Computed values

r2SCAN gives Ga₆IrBa (P4/mmm) a conventional cell volume (Z = 1) of 159.8 Å³.
LAK gives Ga₂NiLa (Cmmm) a unit cell volume (16 atoms) of 331.6 Å³ and a volume per atom of 20.72 Å³.